{"formula": "H-terminated diamond(111) contacted by PdGa", "xc": "r2SCAN", "interfacial energy γ [J/m2]": 0.20}
{"formula": "c-BN(001) contacted by ZrRu", "xc": "r2SCAN", "interfacial energy γ [J/m2]": 3.06}